Simulation summary

## SnPuLi2Br8 (#2)
r2SCAN+rVV10 results
electron effective mass along a direction 2° from [1−10]: 10 m₀